First-principles data

SOGGA gives PtRuW2 (P4/mmm) a calculated band gap of 0.00 eV.
r2SCAN+rVV10 predicts that InNaK2Sb2 (Cmce) has a bulk over shear modulus of 1.71, a longitudinal sound speed of 3.26 km/s, a transverse sound speed of 1.87 km/s, a mean sound speed of 2.08 km/s, a Debye temperature of 192 K and a minimum lattice thermal conductivity of 0.38 W/(m K).